DFT results

## GaB3P4 in Cm, monoclinic
r2SCAN results
orientation-averaged linear thermal expansion coefficient αL(300 K): 3.509 ppm/K
average Grüneisen parameter at 300 K: 0.697
heat capacity Cp at 300 K: 136.88 J/(mol K)
absolute entropy at 298.15 K: 111.84 J/(mol K)

## Rb3Cu2NiF9 in P-3m1, trigonal
r2SCAN+U results
energy above the hull (EAH): 30 meV/atom
DOS at the Fermi level: 0.11 per eV per atom
γ_band: 3.8 mJ/(mol K²)
density ρ: 5.03 g/cc

## Hf2NbAg in P4/mmm
PBEsol+DMFT results
linear specific heat coefficient γ: 9.492 mJ/(mol K²)

## BiAlS2 in C2/c, monoclinic
r2SCAN results
constant-volume heat capacity at 50 K: 26.8 J/(mol K)
constant-volume heat capacity at 100 K: 51.2 J/(mol K)
constant-volume heat capacity at 200 K: 79.6 J/(mol K)
constant-volume heat capacity at 298 K: 89.6 J/(mol K)
constant-volume heat capacity at 600 K: 97.2 J/(mol K)
constant-volume heat capacity at 1000 K: 98.8 J/(mol K)